perovskite europium manganite | AM05 | local spin moment on Eu 6.25 μB | local spin moment on Mn 2.60 μB